Simulation summary

1. monoclinic Hf2TeS6 (#12), Nb substituting for Hf: r2SCAN+rVV10 with HSE06 band edges (remark: further charges may be stable) E_ZPL (hole capture, initial charge 0) 1.05 eV, relaxation energy E_rel (hole capture, initial charge 0) 0.33 eV, average phonon energy for hole capture in charge state 0 32 meV, lower limit on the Huang–Rhys factor for hole capture by a center of charge 0 10.3, classical activation barrier to radiationless hole capture at a centre of charge 0 0.39 eV, luminescence band maximum for radiative capture of a hole by the defect with charge 0 0.72 eV
2. tetragonal LaSc2Ag (#99): r2SCAN meta-GGA lanthanum electric field gradient (Vzz) -18.2 ×10²¹ V/m², EFG asymmetry parameter η at the La site 0.00, La quadrupolar coupling constant CQ (absolute value) 90.9 MHz, highest La NQR frequency 19.5 MHz, silver electric field gradient (Vzz) -7.23 ×10²¹ V/m², EFG asymmetry parameter η at the Ag site 0.00
3. ZrNb4 (R-3m): r2SCAN meta-GGA average DOS within approximately ±0.2 eV of the Fermi level 1.416 states/eV per atom
4. tetragonal SrRu2Ge2 (#139), Al substituting for Ge, substituted fraction x = 1/10: vdW-DF3-opt2 substitution energy 0.61 eV
5. Mo3S5Te, neutral Mo-site vacancy (next to 5 S and 1 Te) in a sheet, cell size N_atoms = 27: MS0 (remark: doubtful) E_vac − E_CBM 4.95 eV
6. amorphous Al33Si31Hf24Mg12 oxide: r2SCAN meta-GGA (remark: a learned potential made the glass) low-frequency dielectric constant 9.478
7. rhombohedral Mn4Ni8Ga3Ge (#166): r2SCAN meta-GGA bare plasma frequency ωpl 5.72 eV, rms Fermi velocity ⟨v_F²⟩^(1/2) 4.65 ×10⁵ m/s, ρλ 9.23 ×10⁻¹⁶ Ω m², lowest Drude plasma frequency 5.35 eV, largest intraband plasma frequency 5.89 eV, ρ0λ along the best axis 8.73 ×10⁻¹⁶ Ω m²
8. cubic ReAl12 (#204): r2SCAN, with independent particles optical constant k of the film at 248 nm 3.28, optical constant n of the film at a wavelength of 248 nm 1.15
9. Li3Mn2CrO6 (C2/m): r2SCAN+U me* 3.70 m_0
10. orthorhombic NaCoC (#64): r2SCAN meta-GGA volume 14.1 Å3/atom
11. amorphous 78.8ZnO-18.2In2O3-3Ga2O3 (mol%): r2SCAN+rVV10 (remark: a learned potential made the glass) high-frequency dielectric constant ε∞ 4.39, εs 14.1
12. orthorhombic V2Ru(001) surface (#63), thickness t = 8.4 Å: GGA-PBEsol surface energy γ 3.03 J m⁻²
13. cubic FeCoIrAl (#216): r2SCAN meta-GGA minimum cobalt–aluminum bond distance d_min 2.54 Å, minimum iron–cobalt bond distance d_min 2.54 Å, minimum iron–iridium bond distance d_min 2.54 Å
14. triclinic PbCuAgGeS3Se (#1): DD-r2SCANH computed electronic band gap 2.10 eV
15. rhombohedral Ba4AgAu2Bi (#160), ordering with R3m symmetry, 25% of pairs unlike: GGA-PBEsol average DOS within approximately ±0.4 eV of the Fermi level 0.566 states/eV per atom, ΔE vs. R-3m order -2.978 meV/atom
16. monoclinic C6H15N3O7 (#4), under an applied pressure of 1 GPa: HISS computed electronic band gap 6.25 eV
17. triclinic C5H7N5O6 (#2): r2SCAN+rVV10 elastic tensor component C24 -14.2 GPa, elastic tensor component C25 0.8 GPa, elastic tensor component C26 7.8 GPa, elastic tensor component C34 -16.0 GPa, elastic tensor component C35 21.3 GPa, elastic tensor component C36 0.9 GPa
18. monoclinic AlH5 (#10): r2SCAN+rVV10 shifted to the HSE06 gap lowest photon energy with direct absorption coefficient α_dir ≥ 1 μm⁻¹ 5.47 eV, computed absorption edge offset above Eg 2.18 eV, lowest photon energy with direct absorption coefficient α_dir ≥ 10 μm⁻¹ 6.21 eV, direct absorption coefficient at 589 nm 0.00 per μm, ideal solar cell efficiency η (thickness L = 0.5 μm, direct absorption) 0.0 %
19. cubic DyNiSb(100) on top of tetragonal LaOF(001): r2SCAN+rVV10 work per unit area to separate the interface into two free surfaces 1.29 J m⁻², shortest nearest-neighbour distance across the interface 2.22 Å, interface dipole (ID) 0.32 eV
20. orthorhombic ScAlN2 (#33): HSE06, without spin-orbit coupling computed energy gap of the photodiode's absorbing layer 4.30 eV
21. rhombohedral C3Si5Ge8 (#160): PET-OMAD-S (machine-learned potential) C44 51.19 GPa, νH 0.254, Vickers hardness HV from an empirical formula 8.396 GPa, longitudinal wave velocity of the polycrystalline aggregate 6.145 km/s, transverse sound velocity vt of the polycrystalline aggregate 3.527 km/s, Debye characteristic temperature from elastic data 448.5 K
22. monoclinic Cu4Ag2Al9 (#12), uniaxial strain ∥ [010]: +1.5%: r2SCAN meta-GGA volume 14.7 Å3/atom
23. tetragonal CaCoRuB2 (#119): r2SCAN meta-GGA Co quadrupolar coupling constant CQ (absolute value) 35.2 MHz, highest Co NQR frequency 7.55 MHz, ruthenium electric field gradient (Vzz) 13.5 ×10²¹ V/m², EFG asymmetry parameter η at the Ru site 0.00, Ru quadrupolar coupling constant CQ (absolute value) 150 MHz, highest Ru NQR frequency 44.9 MHz
24. Hf6P2N (C2/m): r2SCAN meta-GGA resistivity–mean free path product along the worst axis 38.3 ×10⁻¹⁶ Ω m²
25. rhombohedral La2NiCoO6 (#148): r2SCAN+U electron DOS effective mass 2.3 m_0, effective density of states in the conduction band at 300 K 8.9e+19 per cm³, energy of the next same-spin conduction band above the lowest conduction band 1.41 eV, spin splitting between the conduction band edges 0.97 eV, effective hole mass 0.63 m_0, effective hole mass for density of states calculations 1.9 m_0
26. monoclinic KHfO(AsO4) (#15): r2SCAN meta-GGA electron DOS effective mass 0.53 m_0, effective density of states in the conduction band at 300 K 9.7e+18 per cm³, spacing of the two lowest CBs 1.32 eV, effective hole mass 0.84 m_0, effective hole mass for density of states calculations 8.5 m_0, hole effective density of states (Nv) at 300 K 6.2e+20 per cm³
27. monoclinic Cs2La2CeSe6 (#12): r2SCAN+rVV10 average Cs Bader charge 0.80 e, average La Bader charge 1.85 e, average Ce Bader charge 1.87 e, average Se Bader charge -1.20 e
28. gamma-Ge3N4 (Fd-3m): r2SCAN meta-GGA nitrogen electric field gradient (Vzz) 4.20 ×10²¹ V/m², EFG asymmetry parameter η at the N site 0.00, N quadrupolar coupling constant CQ (absolute value) 2.08 MHz, highest N NQR frequency 1.56 MHz
29. rhombohedral Cu2ZnSi (#160): r2SCAN meta-GGA C_abs/V of a small sphere in water (400–700 nm) 12 μm²/μm³, C_abs/V of a small sphere in water (700–1350 nm) 2.9 μm²/μm³
30. Ag2GaAlTe4 (I-4), Tm on Ag's site, site 2a at 0 0 0, in the growth that favours it most: r2SCAN+rVV10 with HSE06 band edges (remark: further charges may be stable) formation energy ΔEf with the Fermi level at the center of the bandgap 2.50 eV
31. cubic GeAs4Se8 (#216), p-type carriers: r2SCAN + spin-orbit coupling (remark: The undoped crystal's own electrons and holes change the coefficient by 10 μV/K or more up to 10¹⁸ per cm³ at 600 K and up to 10¹⁹ at 900 K, and the second set's often at heavier doping and lower temperature too. Those values, of which some even have their sign reversed, hang on the gap, and on giving electrons and holes the same relaxation time. r2SCAN usually makes a gap too narrow. HSE06 gives these bands a gap of 0.85 eV) thermopower S with 1e+18 carriers/cm³ at 900 K -135 μV K⁻¹, thermopower S with 1e+19 carriers/cm³ at 900 K 160 μV K⁻¹, thermopower S with 1e+20 carriers/cm³ at 900 K 324 μV K⁻¹, thermopower S with 1e+21 carriers/cm³ at 900 K 145 μV K⁻¹
32. chalcopyrite CuInSe2 (I-42d): r2SCAN+rVV10 formation energy per atom -0.54 eV/atom; vs observed: formation enthalpy -200 kJ/mol